Computed values

According to DFT-HSE06, ordered PbS0.8Se0.2 (space group C2/m) has a computed band gap of 0.84 eV.
At the DFT-HSE06 level, the (001) surface of Y2Mo3O12 (space group Pba2) (ending in O over Mo and O, from the bulk band edges) shows a surface electron affinity of 4.88 eV.
According to r2SCAN+U, Sr3MnHf2O9 (space group P-3m1) has a manganese electric field gradient (Vzz) of 0.156 ×10²¹ V/m², a ηQ(Mn) of 0.12, a magnitude of CQ(Mn) of 1.24 MHz, a frequency of the uppermost Mn NQR line of 0.372 MHz, a hafnium electric field gradient (Vzz) of -1.69 ×10²¹ V/m² and a ηQ(Hf) of 0.00.
At the DFT-r2SCAN level, NiSc3B7 (space group Cmcm) shows a plasma energy ħω_p of 2.92 eV, a root-mean-square Fermi velocity of 3.32 ×10⁵ m/s, a ρλ of 20.1 ×10⁻¹⁶ Ω m², a min. plasma freq. of 1.93 eV, a largest intraband plasma frequency of 4.21 eV and a resistivity scaling figure of merit ρλ for the best axis of 10.1 ×10⁻¹⁶ Ω m².
According to r2SCAN+rVV10, the 121Sb nuclear gamma resonance (NGR) spectrum of GdSb (space group Fm-3m) has an isomer shift (IS) at the Sb site relative to InSb of 1.33 mm/s, a Sb quadrupole coupling constant of 0.13 mm/s, an antimony electric field gradient (Vzz) of -0.29 ×10²¹ V/m² and a ηQ(Sb) of 0.00.
According to r2SCAN+D3(BJ)-ATM, Fr6O2IBr (space group P-6m2) has a computed band gap of 1.71 eV.
According to DFT-r2SCAN, ordered Sr0.5Ca0.5Zn (space group Amm2) has a cell volume per atom of 28.8 Å3/atom.
At the r2SCAN+U level, PtNiBiO6 (space group P42nm) shows a Bader volume averaged over Bi sites of 13.1 Å3, a Bader volume averaged over Ni sites of 8.5 Å3, a Bader volume averaged over Pt sites of 11.8 Å3 and a Bader volume averaged over O sites of 11.9 Å3.
At the PET-OMAD-S+D3(BJ) (machine-learned potential) level, ordered Bi2S0.5Se1.5Te (space group R3m) shows a Voigt–Reuss–Hill shear modulus of 21.97 GPa, a Hill-averaged Young's modulus of 56.88 GPa, an elastic tensor component C11 of 78.80 GPa, an elastic tensor component C12 of 27.75 GPa, an elastic tensor component C13 of 36.04 GPa and an elastic tensor component C33 of 59.58 GPa.
At the r2SCAN+rVV10 level, Se (space group C2/c) shows an E(VB) − E(VB−1) of 0.84 eV.
According to DFT-r2SCAN, ZrRuPt2 (space group P4/mmm) has a g(EF) of 0.62 per eV per atom.
At the optPBE-vdW level, SnAuSb (space group F-43m) (remark: doubtful) shows an electronic density of states near the Fermi level (within about 0.4 eV) of 0.374 states/eV per atom.
According to DFT-r2SCAN, Y12Ni6Sb (space group Im-3) has a bulk elastic modulus of 60 GPa.
At the PET-MAD-S 1.6 (machine-learned potential) level, SrCuGe2 (space group Cmcm) shows a cell volume per atom of 20.6 Å3/atom.
At the PBEsol+DMFT level, NiCo4Ti (space group F-43m) shows a largest local d moment surviving at long times in the paramagnet of 0.563 μ_B, a largest instantaneous d-shell moment m_inst of 1.619 μ_B and an effective mass enhancement of 2.003.
According to r2SCAN+U+rVV10, FeLi2I4 (space group P-42m) has a splitting between the top valence band and the next same-spin band of 0.05 eV.
According to DFT-r2SCAN, Y6PSe2S3 (space group C2/m) has an ε′(633 nm) of -4.6 and an imaginary dielectric function ε2(633 nm) of 2.5.
At the DFT-r2SCAN level, InCuGeS4 (space group I-4) (T/K = 600) shows an a-axis lattice thermal conductivity of 2.8 W/(m K), a b-direction phonon thermal conductivity kph of 2.8 W/(m K) and a lattice thermal conductivity along the c axis of 4.4 W/(m K).
At the DFT-r2SCAN level, SnAg2Lu2(201) surface (space group P4/mbm) shows an E_surf of 1.07 J m-2.
According to r2SCAN + SOC, MgBe2Te3 (space group Cc) has a valence-band spin splitting of 0.00 meV and a CB spin splitting of 0.00 meV.
According to DFT-r2SCAN, Ga2Zn5Ti4 (space group P2/m) has a ρλ along the worst axis of 26.8 ×10⁻¹⁶ Ω m² and a spin polarization of the current of 5 %.
According to DFT-r2SCAN, AlV4Ti (space group Cmmm) has an E_form of -0.13 eV/atom.
According to DFT-r2SCAN, Al4Ti2Hf (space group I4/mmm) has a rigidity modulus of 79 GPa and a Young's modulus E of 195 GPa.
According to DFT-r2SCAN, CuNi5Co2 (space group Immm) has a reflectivity at 450 nm of 64 %, a reflectivity at 550 nm of 68 %, a reflectivity at 633 nm of 69 % and a reflectivity at 650 nm of 70 %.